- ErCu4Hg (space group F-43m): r2SCAN (remark: not an altermagnet) current spin polarization along the optimal direction 0.00 %, maximal altermagnetic spin-splitting energy 0.00 eV, average altermagnetic (AM) splitting of opposite-spin bands 0.000 eV
- SnV3O9 (space group Cc): r2SCAN+U (remark: not an altermagnet) current spin polarization along the optimal direction 0.00 %, maximal altermagnetic spin-splitting energy 0.00 eV, average altermagnetic (AM) splitting of opposite-spin bands 0.000 eV
- CoSbO4 (space group P2/c): r2SCAN+U (remark: not an altermagnet) current spin polarization along the optimal direction 0.00 %, maximal altermagnetic spin-splitting energy 0.00 eV, average altermagnetic (AM) splitting of opposite-spin bands 0.000 eV
- CaRuSiO5 (space group C2/c): r2SCAN (remark: not an altermagnet) current spin polarization along the optimal direction 0.00 %, maximal altermagnetic spin-splitting energy 0.00 eV, average altermagnetic (AM) splitting of opposite-spin bands 0.000 eV
- TiTcO4 (space group P-421m): r2SCAN+U (remark: not an altermagnet) current spin polarization along the optimal direction 0.00 %, maximal altermagnetic spin-splitting energy 0.00 eV, average altermagnetic (AM) splitting of opposite-spin bands 0.000 eV
- NaCoC (space group Cmce): r2SCAN current spin polarization along the optimal direction 13 %, maximal altermagnetic spin-splitting energy 0.37 eV, average altermagnetic (AM) splitting of opposite-spin bands 0.046 eV, energy gain of the most stable altermagnetic configuration over the lowest non-altermagnetic one 0.0 meV per magnetic atom